Within r2SCAN, CrNb₂Se₄ (space group C2/m) is found to have an elastic constant (C46) of 4.6 GPa. Within r2SCAN, MnNi₆Ge (space group P4/mmm) is found to have an elastic constant (C11) of 348 GPa, an elastic constant (C12) of 82.8 GPa, an elastic constant (C13) of 158 GPa, an elastic constant (C33) of 279 GPa, an elastic constant (C44) of 128 GPa and an elastic constant (C66) of 49.9 GPa. CaGa₂Sn (space group P4/mmm) was studied in r2SCAN, where its elastic constant (C11) equals 71.8 GPa, its elastic constant (C12) equals 43.9 GPa, its elastic constant (C13) equals 33.4 GPa, its elastic constant (C33) equals 81.9 GPa, its elastic constant (C44) equals 22.1 GPa and its elastic constant (C66) equals 22.2 GPa. Mo3Ni3C (space group Fd-3m) was studied in r2SCAN, where its elastic constant (C11) equals 447 GPa, its elastic constant (C12) equals 203 GPa and its elastic constant (C44) equals 121 GPa. La₄PTeSe₂ (space group P2/m) was studied in r2SCAN+rVV10, where its elastic constant (C46) equals 25.8 GPa. Within r2SCAN, Sc₄C₂TeS (space group P6̄m2) is found to have an elastic constant (C11) of 224 GPa, an elastic constant (C12) of 66.6 GPa, an elastic constant (C13) of 65.6 GPa, an elastic constant (C33) of 232 GPa and an elastic constant (C44) of 81.1 GPa. Within r2SCAN, orthorhombic-I HfO2 (space group Pbca) is found to have an elastic constant (C11) of 409 GPa, an elastic constant (C12) of 137 GPa, an elastic constant (C13) of 141 GPa, an elastic constant (C22) of 394 GPa, an elastic constant (C23) of 173 GPa and an elastic constant (C33) of 467 GPa. Within r2SCAN, La₄MgSi₃O₁₃ (space group P6₃) is found to have an elastic constant (C11) of 199 GPa, an elastic constant (C12) of 86.5 GPa, an elastic constant (C13) of 82.4 GPa, an elastic constant (C33) of 238 GPa and an elastic constant (C44) of 43.8 GPa.